Calculated properties

lutetium aluminum zirconium oxide (LuAlZr$_2$O$_7$) in Imma by MACE-MPA-0 (machine-learned potential) -> unit cell volume (44 atoms) 547.0 Å³